{"formula": "Ir2RhTe6", "sg": "C2/m", "xc": "PET-OMat-S (machine-learned potential)", "conventional cell volume (18 atoms) [Å³]": 444.4}
{"formula": "kieserite-type CoSeO4·H2O", "xc": "r²SCAN+U", "conventional cell volume (36 atoms) [Å³]": 384.8}
{"formula": "AlAsInSb", "sg": "Pm", "xc": "PET-MAD-S 1.6 (machine-learned potential)", "conventional cell volume [Å³]": 229.9, "number of formula units Z": 2}
{"formula": "GeSi2", "sg": "P-3m1", "xc": "PBE", "conventional cell volume (6 atoms) [Å³]": 129.3, "volume per atom [Å³]": 21.55}